{"formula": "Sb₂STe₂", "sg": "R3m", "case": "sheet, number of layers: 1", "xc": "r2SCAN+D3(BJ)", "remark": "doubtful: it includes the strain energy of another functional's geometry", "cleavage energy [J/m²]": 0.4}